DFT results

With r2SCAN+U, we obtain for monoclinic Li$_4$Co$_3$V(PO$_4$)$_4$ [No. 6] a net magnetization of 0.00 Bohr magnetons per atom.